- V3W2O12 [#60]: r²SCAN+U mean Bader basin volume (V) 8.3 Å³, mean Bader basin volume (W) 9.2 Å³, mean Bader basin volume (O) 17.1 Å³
- Pt12Zn3Ga [P4/mmm]: r2SCAN mean Bader basin volume (Pt) 16.5 Å³, mean Bader basin volume (Zn) 9.7 Å³, mean Bader basin volume (Ga) 10.2 Å³
- Ba2TiTe4 [P21/m]: r²SCAN+rVV10 mean Bader basin volume (Ba) 29.4 Å³, mean Bader basin volume (Ti) 12.3 Å³, mean Bader basin volume (Te) 48.1 Å³
- K2CdGe2O6 [C2221]: r2SCAN mean Bader basin volume (K) 21.0 Å³, mean Bader basin volume (Cd) 18.4 Å³, mean Bader basin volume (Ge) 8.0 Å³, mean Bader basin volume (O) 17.8 Å³
- ordered W0.5Mo0.5Ni [#6]: r2SCAN mean Bader basin volume (W) 14.8 Å³, mean Bader basin volume (Mo) 13.8 Å³, mean Bader basin volume (Ni) 11.6 Å³
- C14H12BrNO [#4]: r²SCAN+rVV10 mean Bader basin volume (C) 10.1 Å³, mean Bader basin volume (H) 6.3 Å³, mean Bader basin volume (O) 14.0 Å³, mean Bader basin volume (N) 13.9 Å³, mean Bader basin volume (Br) 34.4 Å³
- Na5ErMo4O16 [#88]: r2SCAN mean Bader basin volume (Na) 8.8 Å³, mean Bader basin volume (Er) 12.2 Å³, mean Bader basin volume (Mo) 10.2 Å³, mean Bader basin volume (O) 16.5 Å³
- Tl2CaMnBr6 [#148]: r²SCAN+U+rVV10 mean Bader basin volume (Tl) 33.4 Å³, mean Bader basin volume (Ca) 13.5 Å³, mean Bader basin volume (Mn) 12.0 Å³, mean Bader basin volume (Br) 36.8 Å³